Calculated properties

* Mg$_5$Si$_3$ (I4/mcm, #140): r2SCAN unscreened intraband plasma energy 3.35 eV, minimum unscreened ħω_p over polarizations 2.43 eV, lowest plasmon energy 14.45 eV, solar absorptivity of the opaque material 44 %, visible light transmittance of a 10 nm film 15 %, width of the hyperbolic frequency range 0.00 eV